According to r2SCAN+rVV10, rhombohedral CsAmI₆ [No. 166] has a Fermi-level DOS including spin-orbit effects of 0.67 per eV per atom.

According to DFT (r2SCAN), tetragonal Ti₄IrZn₃ [No. 123] has a Fermi-level DOS including spin-orbit effects of 0.58 per eV per atom and a cohesion energy calculated with SO coupling of 4.08 eV per atom.

At the DFT (r2SCAN) level, tetragonal Sr₂MgAu₄Sn₃ [No. 115] shows a Fermi-level DOS including spin-orbit effects of 0.41 per eV per atom.

At the DFT (r2SCAN) level, tetragonal Pd₁₂InSb₃ [No. 123] shows a Fermi-level DOS including spin-orbit effects of 0.47 per eV per atom.

According to DFT (r2SCAN), Cs2Sb3O8 [C2/m] has a Fermi-level DOS including spin-orbit effects of 0.13 per eV per atom.

At the r2SCAN+rVV10 level, La3Te5 [P63/mcm] shows a Fermi-level DOS including spin-orbit effects of 0.06 per eV per atom.

At the DFT (r2SCAN) level, tetragonal Hf₂Nb₂Pd [No. 139] shows a Fermi-level DOS including spin-orbit effects of 0.81 per eV per atom.

According to DFT (r2SCAN), Y4Mg3Pt [P4/mmm] has a Fermi-level DOS including spin-orbit effects of 0.68 per eV per atom and a cohesion energy calculated with SO coupling of 3.73 eV per atom.